| formula | space group | case | functional | result | measured |
|---|---|---|---|---|---|
| beta-Ga2Se3 | - | +1.6% equibiaxial strain in (001), other strain components zero | HSE06 hybrid DFT | calculated minimum vertical band gap 2.052 eV; elastic strain energy 2.910 meV per atom; average in-plane stress (tensile positive) 1.093 GPa | unstrained Ga2Se3 (β, Cc): band gap = 1.98 eV (300 K, electrical) |
| RbK2ScCl6 | R-3 | - | DD-PBE0 | calculated minimum vertical band gap 8.247 eV | - |
| Sc3GaAl2N6 | P3m1 | lattice fixed to that of In3GaAl2N6 | evGW@r²SCAN | calculated minimum vertical band gap 4.607 eV | - |
| CdPbO3 | R-3 | - | HSE06 hybrid DFT | calculated minimum vertical band gap 1.262 eV; orientationally averaged effective hole mass (harmonic average) 1.287 mₑ | - |